First-principles data

Compound  Symmetry  System  Theory  Remark  Result
amorphous C42H29Si29 at 2.321 g/cm³  -  -  r2SCAN+rVV10  a learned potential made the glass  vibrational entropy at room temperature 0.950 k_B per atom; zero-point vibrational energy (ZPVE) 163 meV atom⁻¹
TiIn3Y3S8  No. 166  -  r2SCAN+rVV10  -  constant-volume heat capacity (Cv, 50 K) 118 J/(mol K); constant-volume heat capacity (Cv, 100 K) 231 J/(mol K); constant-volume heat capacity (Cv, 200 K) 324 J/(mol K); constant-volume heat capacity (Cv, 298 K) 350 J/(mol K); constant-volume heat capacity (Cv, 600 K) 368 J/(mol K); constant-volume heat capacity (Cv, 1000 K) 372 J/(mol K)
VAlO3  No. 148  -  a learned potential, harmonic, at constant volume, without any electrons' part, on a structure that the potential relaxed and DFT didn't  -  harmonic vibrational heat capacity at T = 298 K using a machine-learning force field (MLFF) 86.5 J/(mol K)
GaY4GeN  No. 63  -  r²SCAN  -  ΔE_hull 69 meV atom⁻¹; crystal binding energy relative to isolated atoms 5.07 eV per atom; density of states at the Fermi level 0.12 per eV per atom; Sommerfeld constant without mass enhancement 1.96 mJ/(mol K²); mass per unit volume 5.25 g cm⁻³
InSe2O5F  C2221  -  r²SCAN  -  constant-volume heat capacity (Cv, 50 K) 41.4 J/(mol K); constant-volume heat capacity (Cv, 100 K) 87.3 J/(mol K); constant-volume heat capacity (Cv, 200 K) 144.9 J/(mol K); constant-volume heat capacity (Cv, 298 K) 174.6 J/(mol K); constant-volume heat capacity (Cv, 600 K) 207.9 J/(mol K); constant-volume heat capacity (Cv, 1000 K) 217.8 J/(mol K)
Ba5CrN5  C2/m  -  r2SCAN+rVV10  -  constant-volume heat capacity (Cv, 50 K) 79 J/(mol K); constant-volume heat capacity (Cv, 100 K) 143 J/(mol K); constant-volume heat capacity (Cv, 200 K) 204 J/(mol K); constant-volume heat capacity (Cv, 298 K) 231 J/(mol K); constant-volume heat capacity (Cv, 600 K) 261 J/(mol K); constant-volume heat capacity (Cv, 1000 K) 268 J/(mol K)
TiSc2C2  No. 15  -  PBEsol+DMFT  -  electronic specific-heat coefficient γ 7.060 mJ/(mol K²)
SnPdTe2  No. 166  -  PBEsol+DMFT  -  electronic specific-heat coefficient γ 5.164 mJ/(mol K²)
VAs2 (vanadium diarsenide)  No. 12  -  r²SCAN  -  frequency of the lowest Γ-point optical mode (negative values denote imaginary frequencies) 132.6 cm⁻¹; linear CTE α_avg (300 K) 8.837 ppm/K; Grüneisen γ(300 K) 1.454; isobaric heat capacity Cp at room temperature 68.88 J/(mol K); entropy at 298.15 K 80.34 J/(mol K)
Mn6O11F  Amm2  -  r2SCAN+U  -  ΔE_hull 30 meV atom⁻¹; density of states at the Fermi level 0.07 per eV per atom; Sommerfeld constant without mass enhancement 2.9 mJ/(mol K²); mass per unit volume 5.09 g cm⁻³
hafnium magnesium lanthanum oxide glass (Hf0.85Mg0.1La0.05O1.875)  -  -  r2SCAN+rVV10  a learned potential made the glass  vibrational entropy at room temperature 2.45 k_B per atom; zero-point vibrational energy (ZPVE) 66.9 meV atom⁻¹
YBa3Sb2O9  No. 164  -  r²SCAN  -  ΔE_hull 62 meV atom⁻¹; crystal binding energy relative to isolated atoms 5.39 eV per atom; density of states at the Fermi level 0.09 per eV per atom; Sommerfeld constant without mass enhancement 3.3 mJ/(mol K²); mass per unit volume 6.51 g cm⁻³; formation energy with SOC -2.657 eV per atom
Ga2SbAs  I-42d  -  r2SCAN+rVV10  -  vibrational entropy at 50 K 18.0 J/(mol K); vibrational entropy at 100 K 50.4 J/(mol K); vibrational entropy at 200 K 103.6 J/(mol K); vibrational entropy at 298 K 140.0 J/(mol K); vibrational entropy at 600 K 207.6 J/(mol K); vibrational entropy at 1000 K 258.0 J/(mol K)
ULu2O6  No. 71  -  r2SCAN, harmonic, at constant volume  -  constant-volume heat capacity at 298 K (r2SCAN, harmonic approximation) 177.3 J/(mol K)
MgAl3SiO9B  No. 62  -  r²SCAN  -  constant-volume heat capacity (Cv, 50 K) 12 J/(mol K); constant-volume heat capacity (Cv, 100 K) 56 J/(mol K); constant-volume heat capacity (Cv, 200 K) 158 J/(mol K); constant-volume heat capacity (Cv, 298 K) 226 J/(mol K); constant-volume heat capacity (Cv, 600 K) 318 J/(mol K); constant-volume heat capacity (Cv, 1000 K) 351 J/(mol K)
GdNi2B2C (gadolinium nickel borocarbide)  No. 139  -  r²SCAN  -  ΔE_hull 0.0 meV atom⁻¹; crystal binding energy relative to isolated atoms 6.08 eV per atom; density of states at the Fermi level 0.41 per eV per atom; Sommerfeld constant without mass enhancement 5.82 mJ/(mol K²); mass per unit volume 7.84 g cm⁻³
CaYNi2In4  Amm2  -  r²SCAN  -  ΔE_hull 22 meV atom⁻¹; crystal binding energy relative to isolated atoms 3.62 eV per atom; density of states at the Fermi level 0.46 per eV per atom; Sommerfeld constant without mass enhancement 8.72 mJ/(mol K²); mass per unit volume 7.00 g cm⁻³
ZnNi2F6  P42/mnm  -  r2SCAN+U  -  constant-volume heat capacity (Cv, 50 K) 27.9 J/(mol K); constant-volume heat capacity (Cv, 100 K) 85.5 J/(mol K); constant-volume heat capacity (Cv, 200 K) 159.3 J/(mol K); constant-volume heat capacity (Cv, 298 K) 189.9 J/(mol K); constant-volume heat capacity (Cv, 600 K) 215.1 J/(mol K); constant-volume heat capacity (Cv, 1000 K) 220.5 J/(mol K)
glassy Fe-B-Ta (23 at.% B and 20 at.% Ta, balance Fe)  -  -  r²SCAN  a learned potential made the glass  vibrational entropy at room temperature 3.22 k_B per atom; zero-point vibrational energy (ZPVE) 48.2 meV atom⁻¹
InAuMg  No. 216  -  r2SCAN, harmonic, at constant volume  -  constant-volume heat capacity at 298 K (r2SCAN, harmonic approximation) 72.0 J/(mol K)
NaPtVO5  C2/c  -  r²SCAN  -  ΔE_hull 67 meV atom⁻¹; crystal binding energy relative to isolated atoms 4.93 eV per atom; density of states at the Fermi level 0.19 per eV per atom; Sommerfeld constant without mass enhancement 3.52 mJ/(mol K²); mass per unit volume 5.91 g cm⁻³; formation energy with SOC -1.745 eV per atom
CuTaSi  No. 62  -  r²SCAN  -  ΔE_hull 15 meV atom⁻¹; crystal binding energy relative to isolated atoms 5.93 eV per atom; density of states at the Fermi level 0.09 per eV per atom; Sommerfeld constant without mass enhancement 0.66 mJ/(mol K²); mass per unit volume 10.96 g cm⁻³; formation energy with SOC -0.421 eV per atom
NiLuGe3  No. 65  temperature: 1260, phases: both  r²SCAN  -  melting enthalpy ΔHm at 1260 K from first-principles molecular dynamics 139.5 kJ/mol; AIMD relative volume change from crystal to melt at 1260 K 7.3 %; ρ_liq (1260 K, AIMD) 7.64 g cm⁻³; atomic diffusivity D_avg (melt, 1260 K, AIMD) 1.5 10⁻⁵ cm²/s; N(EF) (liquid, 1260 K, AIMD) 0.47 per eV and atom; AIMD crystal volume at 1260 K 18.30 Å³/atom
Ag6BaSb2  No. 123  -  r²SCAN  -  ΔE_hull 39 meV atom⁻¹; crystal binding energy relative to isolated atoms 2.99 eV per atom; density of states at the Fermi level 0.24 per eV per atom; Sommerfeld constant without mass enhancement 5.04 mJ/(mol K²); mass per unit volume 8.06 g cm⁻³; formation energy with SOC -0.284 eV per atom